Computed values

Compound, Symmetry, Functional, Result
Ti₄C₃Bi, No. 166, PET-OMAD-S (machine-learned potential), "cell volume (hexagonal axes, Z = 3) 303.9 Å³"
BaV3O8, P21/m, DFT-PBEsol, cell volume (Z = 2) 318.1 Å³
RbCuInF6, P-31c, DFT-r2SCAN, cell volume 315.9 Å³; number of formula units Z 2; volume per atom 17.55 Å³
TiSiO4, C2, PET-OMat-S (machine-learned potential), cell volume 502.4 Å³; number of formula units Z 4
thulium nickel borocarbide, No. 139, revTPSS, cell volume (Z = 2) 124.6 Å³; volume per atom 10.38 Å³
3R-Gd₂Co₇, -, DFT-r2SCAN, "cell volume (hexagonal axes, Z = 6) 784.6 Å³; volume per atom 14.53 Å³"
La₂NiPdZn, No. 44, DFT-HSE06, cell volume (Z = 2) 219.5 Å³
SrSbAsO6, P-31m, SevenNet-l3i5 (machine-learned potential), cell volume 252.4 Å³; number of formula units Z 2
Zr₇O₈N₄, No. 1, DFT-r2SCAN, cell volume 232.6 Å³; number of atoms in the cell 19; volume per atom 12.24 Å³
YCuTeS, Cm, MS-PBEl, cell volume (Z = 4) 386.5 Å³; volume per atom 24.16 Å³
CoGa₃, No. 136, r2SCAN+rVV10, cell volume 241.9 Å³; number of atoms in the cell 16
La₈Al₂Sb₂SeS₃, No. 12, PET-OMat-S (machine-learned potential), cell volume 958.4 Å³; number of atoms in the cell 32